Computed values

Compound, Functional, Remark, Result
amorphous Na2Si2O5, r²SCAN+rVV10, a learned potential made the glass, density ρ 2.48 g/cm^3
PdCoO2(01-12)/InGaN2(100) [wurtzite (11-20)], r²SCAN+rVV10 with HSE06 band edges, this method failed a lab check: a barrier's change between two metals on one substrate, Schottky barrier Φn -0.11 eV; Schottky barrier Φp 1.70 eV